Calculated properties

Calculations on PtMgNaH6 [F-43m] with r2SCAN yield a unit cell volume (36 atoms) of 318.2 Å³.
With PBEsol, we obtain for VTa2Si2Ge [Cmmm] a unit cell volume (12 atoms) of 178.7 Å³.
Calculations on ZnCd5S6 [R3] with Stillinger-Weber (force field) yield a volume of the conventional unit cell (hexagonal axes, 36 atoms) of 862.3 Å³ and a volume per atom of 23.95 Å³.
With r²SCAN+D4, we obtain for HfTe2 [R-3m] a unit-cell volume (hexagonal axes, 9 atoms) of 291.8 Å³.
Calculations on AlHf4PC2 [P-6m2] with HSE06 yield a volume of the conventional unit cell of 127.2 Å³ and a number of atoms in the cell of 8.
With r²SCAN+D3(BJ), we obtain for HfS3 [Cmcm] a conventional cell volume of 330.4 Å³ and a number of formula units Z of 4.
With r²SCAN+rVV10, we obtain for TlLaHf2S6 [Pmn21] a conventional cell volume of 461.6 Å³, a number of atoms in the cell of 20 and a volume per atom of 23.08 Å³.
With rev-vdW-DF2, we obtain for Mo3WSe8 [P-6m2] a unit cell volume of 246.3 Å³ and a number of formula units Z of 1.
Calculations on TiSi2-type Al2Ru with HSE06 yield a unit cell volume (24 atoms) of 327.0 Å³.
Calculations on TiCaN2 [I-42d] with MACE-MPA-0 (machine-learned potential) yield a unit-cell volume of 236.6 Å³ and a number of atoms in the cell of 16.
Calculations on thortveitite-type Sc2Si2O7 with SevenNet-l3i5 (machine-learned potential) yield a conventional cell volume of 260.2 Å³ and a number of formula units Z of 2.
Calculations on PbSiBr6 [C2] with PBE+D3(BJ) yield a unit cell volume (Z = 2) of 523.3 Å³.
Calculations on NiSi [P4/nmm] with r2SCAN yield a cell volume of 45.41 Å³, a number of formula units Z of 2 and a volume per atom of 11.35 Å³.
Calculations on SnMo2N [R3m] with PBEsol yield a conventional cell volume (hexagonal axes) of 173.7 Å³ and a number of atoms in the cell of 12.
With r²SCAN+SOC, we obtain for PdPt2Sr4 [R-3m] a unit cell volume (hexagonal axes) of 593.4 Å³ and a number of atoms in the cell of 21.
Calculations on SiO2 [I-42d] with SCAN+rVV10 yield a conventional cell volume (12 atoms) of 175.7 Å³ and a volume per atom of 14.64 Å³.